## CeInPt (space group P-62m)
DFT (r2SCAN) results
E_above_hull: 0.0 meV atom⁻¹
cohesive energy: 5.08 eV/atom
N(E<sub>F</sub>): 1.35 per eV per atom
bare Sommerfeld coefficient: 9.57 mJ/(mol K²)
volumetric mass density: 10.75 g/cm3
formation energy with SOC: -1.049 eV/atom
observed: Sommerfeld coefficient = 699 mJ/(mol K²)

## Ga<sub>7</sub>Zn<sub>5</sub> (space group C2/m)
DFT (r2SCAN) results
E_above_hull: 109 meV atom⁻¹
cohesive energy: 2.16 eV/atom
N(E<sub>F</sub>): 0.32 per eV per atom
bare Sommerfeld coefficient: 9.0 mJ/(mol K²)
volumetric mass density: 6.96 g/cm3

## zinc-blende cobalt mononitride (CoN), uniaxially strained by -3% along [110]
PBEsol+DMFT results
Sommerfeld coefficient γ: 5.080 mJ/(mol K²)

## L10 iron palladium (FePd)
DFT (r2SCAN) results
E_above_hull: 3 meV atom⁻¹
cohesive energy: 4.50 eV/atom
N(E<sub>F</sub>): 0.61 per eV per atom
bare Sommerfeld coefficient: 2.86 mJ/(mol K²)
volumetric mass density: 9.84 g/cm3

## WTi2S5Te (space group P3m1)
PBEsol+DMFT results
Sommerfeld coefficient γ: 12.447 mJ/(mol K²)

## BaCuTe2 (space group P4/nmm)
r²SCAN+rVV10 results
E_above_hull: 12 meV atom⁻¹
cohesive energy: 3.92 eV/atom
N(E<sub>F</sub>): 0.18 per eV per atom
bare Sommerfeld coefficient: 1.72 mJ/(mol K²)
volumetric mass density: 6.24 g/cm3
formation energy with SOC: -1.081 eV/atom

## PdGe (palladium monogermanide) (space group P2<sub>1</sub>3)
PBEsol+DMFT results
Sommerfeld coefficient γ: 0.902 mJ/(mol K²)

## Bi<sub>4</sub>O<sub>8</sub>TeY<sub>2</sub> (space group P4/mmm)
r²SCAN+rVV10, harmonic, at constant volume results
lattice specific heat at 298 K in the harmonic approximation (r2SCAN): 318 J/(mol K)

## Ni<sub>2</sub>SiSr (space group R-3m)
PBEsol+DMFT results
Sommerfeld coefficient γ: 6.600 mJ/(mol K²)

## scrutinyite (lead(IV) oxide) (PbO2)
DFT (r2SCAN) results
lattice vibrational entropy at 50 K: 7.5 J/(mol K)
lattice vibrational entropy at 100 K: 22.2 J/(mol K)
lattice vibrational entropy at 200 K: 50.1 J/(mol K)
lattice vibrational entropy at 298 K: 72.3 J/(mol K)
lattice vibrational entropy at 600 K: 119.1 J/(mol K)
lattice vibrational entropy at 1000 K: 155.7 J/(mol K)
observed: PbO2 (tetragonal, P42/mnm): standard entropy = 68.6 J/(mol K) (298 K)

## Al<sub>4</sub>As<sub>2</sub>PSb (space group P-4m2)
DFT (r2SCAN) results
lowest Γ-point phonon frequency excluding acoustic modes (imaginary reported as negative): 71.71 cm⁻¹
orientation-averaged linear thermal expansion coefficient α<sub>L</sub>(300 K): 4.303 ppm/K
average Grüneisen parameter at 300 K: 0.619
constant-pressure heat capacity at 300 K: 175.28 J/(mol K)
entropy at 298.15 K: 211.36 J/(mol K)

## CoRuScTi (space group P4mm)
PBEsol+DMFT results
Sommerfeld coefficient γ: 5.624 mJ/(mol K²)

## Ti5NbAl2 (space group I4/mmm)
DFT (r2SCAN) results
E_above_hull: 73 meV atom⁻¹
cohesive energy: 4.85 eV/atom
N(E<sub>F</sub>): 0.70 per eV per atom
bare Sommerfeld coefficient: 13.20 mJ/(mol K²)
volumetric mass density: 4.74 g/cm3

## PSTe<sub>2</sub>Y<sub>4</sub> (space group P2/m)
r²SCAN+rVV10 results
E_above_hull: 17 meV atom⁻¹
cohesive energy: 5.52 eV/atom
N(E<sub>F</sub>): 0.36 per eV per atom
bare Sommerfeld coefficient: 6.80 mJ/(mol K²)
volumetric mass density: 5.55 g/cm3
formation energy with SOC: -1.888 eV/atom

## CoRu<sub>2</sub> (space group P-3m1), (0001) facet, 18.9 Å thick
PBEsol+DMFT results
Sommerfeld coefficient γ: 17.868 mJ/(mol K²)

## Sr2CaAl (space group P4/mmm)
DFT (r2SCAN) results
E_above_hull: 80 meV atom⁻¹
cohesive energy: 2.38 eV/atom
N(E<sub>F</sub>): 0.78 per eV per atom
bare Sommerfeld coefficient: 7.32 mJ/(mol K²)
volumetric mass density: 2.52 g/cm3